Simulation summary

- TaZrC in P3m1: revTPSS volume of the unit cell 45.23 Å³, number of atoms in the cell 3
- Ga₂NZn₄ in I4₁/amd, #141: PET-MAD-S 1.6 (machine-learned potential) conventional cell volume 405.4 Å³, number of formula units Z 4
- BaN₂SrZn in I4mm, #107: PBEsol cell volume V 203.4 Å³, number of atoms in the cell 10
- AcCuSi in I4₁md, #109: r2SCAN volume of the unit cell 278.2 Å³, number of atoms in the cell 12, volume per atom 23.18 Å³
- AlMo₃ in Immm, #71: EAM (force field) volume of the conventional unit cell (8 atoms) 129.0 Å³
- Br₂Cl₂MnNi in C2/m, #12: LDA volume of the conventional unit cell 245.4 Å³, number of formula units Z 2
- Ti4MoNi3 in Pmma: r2SCAN unit cell volume (Z = 2) 223.5 Å³
- AsCuGa₂SSe in C222₁, #20: r²SCAN+D3(BJ) volume of the conventional unit cell 496.6 Å³, number of formula units Z 4
- BaTiTeO6 in P-31c: r2SCAN volume of the unit cell (Z = 2) 272.5 Å³, volume per atom 15.14 Å³
- HgCd3Se4 in R3m: PBEsol cell volume (hexagonal axes, 24 atoms) 682.7 Å³
- AuI₂Tl in C2/m, #12: B1WC volume of the conventional unit cell 317.7 Å³, number of formula units Z 2
- Cs₃F₇Ru in P4/mbm, #127: r2SCAN cell volume V (22 atoms) 450.3 Å³
- Ag₂GaInSe₂Te₂ in C2, #5: HSE06 unit-cell volume 472.7 Å³, number of formula units Z 2
- AuBaSb in P6₃/mmc, #194: PBEsol volume of the unit cell (6 atoms) 180.0 Å³
- CdO in Fm3̄m, #225: PBEsol unit cell volume 103.2 Å³, number of atoms in the cell 8
- fluorite-type Al₂Cu: PBE unit cell volume (12 atoms) 193.8 Å³